DFT results

Sr4GaGe3 [Pmm2] was studied in r²SCAN, where its principal EFG component V_zz at the Ga site equals 2.47 ×10²¹ V/m², its asymmetry parameter η of the Ga EFG tensor equals 0.32, its abs(C_Q) for Ga equals 10.2 MHz and its maximum gallium nuclear quadrupole resonance (NQR) frequency equals 5.19 MHz. CaMgNbO4F [C2/c, no. 15] was studied in r²SCAN, where its principal EFG component V_zz at the F site equals -4.29 ×10²¹ V/m² and its asymmetry parameter η of the F EFG tensor equals 0.54. Within r²SCAN, Hf4CoGe [P4/mcc, no. 124] is found to have a principal EFG component V_zz at the Hf site of 12.2 ×10²¹ V/m², an asymmetry parameter η of the Hf EFG tensor of 0.13, an abs(C_Q) for Hf of 996 MHz, a maximum hafnium nuclear quadrupole resonance (NQR) frequency of 213 MHz, a principal EFG component V_zz at the Co site of -1.47 ×10²¹ V/m² and an asymmetry parameter η of the Co EFG tensor of 0.00. Within r2SCAN+rVV10, Ba5BiAs2 [I4/mcm, no. 140] is found to have a principal EFG component V_zz at the Bi site of -2.73 ×10²¹ V/m², an asymmetry parameter η of the Bi EFG tensor of 0.00, an abs(C_Q) for Bi of 27.8 MHz, a maximum bismuth nuclear quadrupole resonance (NQR) frequency of 4.64 MHz and an asymmetry parameter η of the As EFG tensor of 0.99. Within r2SCAN+rVV10, CdAsSe2Cl [C2/m] is found to have a principal EFG component V_zz at the As site of -14.0 ×10²¹ V/m², an asymmetry parameter η of the As EFG tensor of 0.03, an abs(C_Q) for As of 106 MHz, a maximum arsenic nuclear quadrupole resonance (NQR) frequency of 52.8 MHz, a principal EFG component V_zz at the Cl site of -7.65 ×10²¹ V/m² and an asymmetry parameter η of the Cl EFG tensor of 0.46. La2Ni3CuAs4 [P-4m2] was studied in r²SCAN, where its principal EFG component V_zz at the La site equals -1.06 ×10²¹ V/m², its asymmetry parameter η of the La EFG tensor equals 0.02, its abs(C_Q) for La equals 5.29 MHz, its maximum lanthanum nuclear quadrupole resonance (NQR) frequency equals 1.13 MHz, its principal EFG component V_zz at the Cu site equals 0.75 ×10²¹ V/m² and its asymmetry parameter η of the Cu EFG tensor equals 0.00. Sr3Rh2Pd2As4 [P-3m1, no. 164] was studied in r²SCAN, where its principal EFG component V_zz at the Rh site equals 1.44 ×10²¹ V/m² and its asymmetry parameter η of the Rh EFG tensor equals 0.00. Within r²SCAN, SrAg2Zn2 [I4/mmm] is found to have a principal EFG component V_zz at the Zn site of 1.24 ×10²¹ V/m², an asymmetry parameter η of the Zn EFG tensor of 0.00, an abs(C_Q) for Zn of 3.67 MHz and a maximum zinc nuclear quadrupole resonance (NQR) frequency of 1.10 MHz. Within r²SCAN, Sr2Ca3Sn4 [P2_1/c, no. 14] is found to have a principal EFG component V_zz at the Sr site of 3.40 ×10²¹ V/m², an asymmetry parameter η of the Sr EFG tensor of 0.30, an abs(C_Q) for Sr of 25.0 MHz and a maximum strontium nuclear quadrupole resonance (NQR) frequency of 4.14 MHz. C13H7CdNO5 [P-1, no. 2] was studied in r2SCAN+rVV10, where its principal EFG component V_zz at the N site equals -4.73 ×10²¹ V/m², its asymmetry parameter η of the N EFG tensor equals 0.21, its abs(C_Q) for N equals 2.34 MHz, its maximum nitrogen nuclear quadrupole resonance (NQR) frequency equals 1.88 MHz, its principal EFG component V_zz at the Cd site equals -4.75 ×10²¹ V/m² and its asymmetry parameter η of the Cd EFG tensor equals 0.67. Cr4ZnC2P [P-6m2, no. 187] was studied in r²SCAN, where its principal EFG component V_zz at the P site equals -4.55 ×10²¹ V/m² and its asymmetry parameter η of the P EFG tensor equals 0.00. Within r²SCAN, CaPb2TeO6 [P2_1/c, no. 14] is found to have a principal EFG component V_zz at the Te site of -4.06 ×10²¹ V/m² and an asymmetry parameter η of the Te EFG tensor of 0.11.